| formula | space group | functional | result |
|---|---|---|---|
| triclinic CeBiHf₁₀O₂₄ | P1, triclinic | r2SCAN meta-GGA | unit cell volume 866.2 Å³; number of atoms in the cell 72 |
| orthorhombic La₂YPt | Pnma, orthorhombic | r2SCAN meta-GGA | unit-cell volume (16 atoms) 502.4 Å³ |
| monoclinic Sc₃Ga₃Al | C2/m, monoclinic | r2SCAN meta-GGA | unit cell volume 535.4 Å³; number of atoms in the cell 28 |
| MgSe2 | C2/m | SevenNet-0 (machine-learned potential) | unit cell volume 146.8 Å³; number of atoms in the cell 6 |
| tetragonal ZnSb₂ | I4₁/amd, tetragonal | r2SCAN meta-GGA | unit-cell volume (12 atoms) 364.3 Å³; volume per atom 30.36 Å³ |
| hexagonal BaAgSn | P-6m2, hexagonal | OFR2 | volume of the unit cell (Z = 1) 90.38 Å³ |
| monoclinic ordered Mg₀.₂₅Zn₀.₇₅S | C2/m, monoclinic | r2SCAN meta-GGA | unit cell volume 265.5 Å³; number of atoms in the cell 16 |
| triclinic Ba₂Te₃S | P1, triclinic | optB88-vdW | volume of the unit cell 233.2 Å³; number of formula units Z 1 |